| Crystal | Symmetry | Case | measured | Method | Remark | Result |
|---|---|---|---|---|---|---|
| UCu2Ba2Se5 | C2/m, no. 12 | - | - | HSE06 | - | computed E_g (direct) 1.52 eV |
| AuAgBa3 | P-1, no. 2 | - | - | r2SCAN | - | density of states at the Fermi level 0.89 per eV per atom |
| sodium metaphosphate-I | - | - | NaPO3 (phase not stated): refractive index 1.51 (at 589 nm, insoluble form, single index listed) | r²SCAN shifted to the HSE06 gap | - | long-wavelength index of refraction 1.51; clamped-ion dielectric permittivity ε(∞) 2.27; refractive index at 589 nm 1.52; long-wavelength birefringence 0.011; Δn(589 nm) 0.012; reciprocal dispersive power 80 |
| MgGaAlTe4 | I-4 | - | - | r²SCAN+rVV10 | - | E_hull 0.0 meV atom⁻¹; cohesive energy per atom 3.29 eV per atom; ρ_calc 4.68 g cm⁻³; formation energy E_f calculated with spin–orbit coupling (SOC) -0.621 eV per atom |
| ZnTa4GeC2 | P-6m2, no. 187 | - | - | r2SCAN | - | unscreened plasma frequency 3.08 eV; rms electron group velocity at E_F 3.61 ×10⁵ m/s; figure of merit ρ_0λ 20.9 ×10⁻¹⁶ Ω m²; min. plasma freq. 2.84 eV; ħω_p (max) 3.19 eV; resistivity–mean free path product along the best axis 20.0 ×10⁻¹⁶ Ω m² |
| CaSrSi | F-43m, no. 216 | (110)-oriented surface, 5.2 Å film | - | r2SCAN | - | surface energy σ 0.62 J/m2 |
| AlZn2Ag5Ca2 | P4/mbm, no. 127 | - | - | r2SCAN | - | interband imaginary permittivity ε″ at 0.5 eV 136; interband imaginary permittivity ε″ at 0.75 eV 65; interband imaginary permittivity ε″ at 1 eV 35; interband imaginary permittivity ε″ at 1.25 eV 20; interband imaginary permittivity ε″ at 1.5 eV 14; interband imaginary permittivity ε″ at 2 eV 7.5 |
| Rh2Ti | Cmmm, no. 65 | +1% biaxial strain in the (001) plane, other dimensions held | - | BLYP | - | N(E) within ~0.2 eV of E_F 0.768 states/eV per atom; strain energy E_s 3.820 meV atom⁻¹; avg. in-plane stress (+ = tension) 3.839 GPa |
| Pt3IrY2Si4 | P-4m2, no. 115 | - | - | r2SCAN | - | unscreened Drude plasma energy 4.55 eV; minimum Drude plasma frequency over polarization directions 3.95 eV; energy of the lowest-lying plasmon 18.58 eV; absorptance averaged over the solar spectrum in the opaque limit 48 %; daylight transmission at 10 nm thickness 34 %; hyperbolic window width 0.00 eV |
| Zn4PtRh | C2/m, no. 12 | - | - | r2SCAN | - | ε′(633 nm) -4.3; ε_2 at 633 nm 14 |
| GaNiNb | P-6m2, no. 187 | - | - | r2SCAN | - | formation energy per atom -0.35 eV per atom |
| dolomite CaMg(CO3)2 | R-3 | (0001) surface, ending in half a plane of Mg over CO3, from the bulk band edges | - | HSE06 | - | surface electron affinity 0.63 eV |
| Si-doped In2O3 glass (12 cation % Si) | - | - | - | r²SCAN+rVV10 | a learned potential made the glass; this method failed its lab check; its conductivities tend to be low | thermal conductivity at 300 K from Allen-Feldman theory 0.708 W m⁻¹ K⁻¹; thermal diffusivity α at 300 K 0.294 mm²/s |
| Pd6CrV2 | Fmmm, no. 69 | - | - | r²SCAN+SOC | - | μ_orb of V (spins ∥ b) -0.014 Bohr magnetons |
| Zn2Ir3Mg3B | P-62m, no. 189 | - | - | r2SCAN | - | per-atom electron population of the occupied Ir(5d) states 8.3; centroid of the occupied Ir 5d PDOS (E_F = 0) -2.93 eV; per-atom electron population of the occupied Zn(3d) states 10; centroid of the occupied Zn 3d PDOS (E_F = 0) -7.78 eV; per-atom electron population of the occupied B(2p) states 2.7; centroid of the occupied B 2p PDOS (E_F = 0) -4.87 eV |
| SnCaK4Se2Te2 | Pm, no. 6 | - | - | PBEsol | - | formation energy per atom -0.99 eV per atom |
| Sm3FeO6 | Cmc21 | - | - | r²SCAN+U | - | modulus of elasticity in shear 59.7 GPa; Young's modulus of elasticity 157 GPa; Poisson's ratio (μ) 0.32; ρ_calc 6.99 g cm⁻³; bulk modulus 142 GPa; universal anisotropy index A^U 0.34 |
| MgZrN2 | I41/amd | - | - | AMSET without the carriers' screening of phonons (r²SCAN's bands fitted to HSE06's, with spin-orbit coupling) | - | μ_p at 600 K from AMSET 19 cm² V⁻¹ s⁻¹; p-type PF_max (AMSET, 600 K) 11.8 μW/(cm K²); thermoelectric power from AMSET for 10¹⁹ holes/cm³ at 600 K 370 uV/K; figure of merit zT at 600 K and optimal hole doping, using an assumed value of κ_l 0.44; AMSET hole mobility along the second-best axis at 600 K 20 cm² V⁻¹ s⁻¹; polar optical phonon scattering rate of holes in the pure crystal at 600 K 128.8 per ps |
| K2HgTeSe | P21/m | - | - | r²SCAN+rVV10 shifted to the HSE06 gap | - | computed absorption onset energy minus bandgap 0.12 eV; direct absorption onset at α = 10 μm⁻¹ 2.28 eV; direct absorption coefficient at 589 nm 7.1 per μm; ideal PCE at 0.5 μm absorber thickness (direct transitions only) 26.4 % |
| Y2MoO6 | P212121 | - | - | r2SCAN | - | modulus of elasticity in shear 51 GPa; Young's modulus of elasticity 136 GPa |
| scheelite-type calcium selenate | - | magnesium substitutional on calcium (Mg_Ca), in equilibrium with the phases into which the crystal would decompose | - | r²SCAN with HSE06 band edges | further charges may be stable | formation energy in the +2 charge state with the Fermi level at the valence band maximum -0.06 eV; formation energy in the 0 charge state with the Fermi level at the valence band maximum 1.16 eV |
| Sc2Rh2Ga | Immm | - | - | r2SCAN | - | unscreened plasma frequency 4.00 eV; rms electron group velocity at E_F 4.47 ×10⁵ m/s; figure of merit ρ_0λ 15.2 ×10⁻¹⁶ Ω m²; min. plasma freq. 2.88 eV; ħω_p (max) 5.37 eV; resistivity–mean free path product along the best axis 9.42 ×10⁻¹⁶ Ω m² |
| PbK6I8 | Fm-3m, no. 225 | - | - | r²SCAN+rVV10 | - | principal EFG component V_zz at the K site 0.37 ×10²¹ V/m²; EFG asymmetry parameter η at the K site 0.57; K quadrupolar coupling constant C_Q (absolute value) 0.547 MHz; frequency of the uppermost K NQR line 0.288 MHz; principal EFG component V_zz at the Pb site 0.00 ×10²¹ V/m² |
| Ca3Ni3Zn | Cmcm | - | - | r2SCAN | - | computed bandgap 0.00 eV |